Q: What does HSE06 give for Zr6CdAg in Pm-3?
A: The unit-cell volume (Z = 1) is 174.3 Å³.

Q: What does r2SCAN give for intermetallic Pt4Zn in #87?
A: The unit-cell volume is 149.6 Å³ and the number of formula units Z is 2.

Q: What does HSE06 give for ordered ZnSn0.25Ge0.75N2 in #1?
A: The unit-cell volume (16 atoms) is 190.0 Å³.

Task: estimate the SevenNet-l3i5 (machine-learned potential) result for ordered Ag2Si0.5Ge0.5S3 in #8.
Answer: unit-cell volume 539.9 Å³ and number of atoms in the cell 24

Task: estimate the r2SCAN result for intermetallic LaYRh in #14.
Answer: unit-cell volume 364.6 Å³ and number of atoms in the cell 12

Q: What does PBEsol give for intermetallic MnFePtNi in #65?
A: The unit-cell volume is 198.8 Å³, the number of atoms in the cell is 16 and the volume per atom is 12.43 Å³.

Task: estimate the PBE result for HfNbSi in Pnma.
Answer: unit-cell volume (Z = 4) 213.4 Å³

Q: What does r2SCAN give for Li3LaNp2S6 (lithium lanthanum neptunium sulfide) in #12?
A: The unit-cell volume (Z = 2) is 533.8 Å³.

Q: What does r2SCAN give for Zr2Mo2C3Si in #44?
A: The unit-cell volume (16 atoms) is 211.0 Å³.

Q: What does r2SCAN+rVV10 give for Ba2NiBiN (barium nickel bismuth nitride) in #123?
A: The unit-cell volume is 131.0 Å³ and the number of formula units Z is 1.

Q: What does r2SCAN give for Ca2TiO4 (calcium titanium oxide) in #14?
A: The unit-cell volume is 378.3 Å³ and the number of atoms in the cell is 28.

Q: What does MACE-MPA-0 (machine-learned potential) give for HfMoB4 (hafnium molybdenum boride) in #47?
A: The unit-cell volume (6 atoms) is 56.23 Å³.

Q: What does r2SCAN give for La2TiO5 (lanthanum titanium oxide) in #107?
A: The unit-cell volume is 233.1 Å³ and the number of formula units Z is 2.

Task: estimate the PBE result for In2PSb in P3m1.
Answer: unit-cell volume 125.1 Å³ and number of formula units Z 1

Task: estimate the r2SCAN+D3(BJ)-ATM result for YIrRh2C in P4/mmm.
Answer: unit-cell volume (5 atoms) 71.83 Å³ and volume per atom 14.37 Å³

Q: What does r2SCAN give for ZnAl5Si (zinc aluminum silicide) in #160?
A: The unit-cell volume (hexagonal axes) is 323.8 Å³, the number of formula units Z is 3 and the volume per atom is 15.42 Å³.

Q: What does r2SCAN+U give for CrRuF7 in P-1?
A: The unit-cell volume (18 atoms) is 218.0 Å³.

Q: What does LDA give for FeSi-type RuSi in #198?
A: The unit-cell volume (Z = 4) is 102.2 Å³.

Q: What does PET-OMat-S (machine-learned potential) give for ordered PbSe0.5Te0.5 in #25?
A: The unit-cell volume (4 atoms) is 133.0 Å³.

Task: estimate the PBEsol result for Ni3Si in Pm-3m.
Answer: unit-cell volume (Z = 1) 41.46 Å³

Q: What does r2SCAN give for Ca6Ni16Si7 (calcium nickel silicide) in #225?
A: The unit-cell volume is 1592 Å³, the number of formula units Z is 4 and the volume per atom is 13.72 Å³.

Q: What does LDA give for Rb3PoF in #221?
A: The unit-cell volume is 155.1 Å³ and the number of formula units Z is 1.

Q: What does r2SCAN+SOC give for Na4Ba3SrAs4 (sodium barium strontium arsenide) in #215?
A: The unit-cell volume is 407.9 Å³ and the number of formula units Z is 1.

Task: estimate the r2SCAN result for Cs2AgAsBr6 in #225.
Answer: unit-cell volume 1318 Å³ and number of atoms in the cell 40